First-principles data

enargite-type copper thiophosphate was studied in DFT-r2SCAN, where its hole effective mass in the Fröhlich model equals 0.81 m₀ and its electron effective mass in the Fröhlich model equals 0.78 m₀.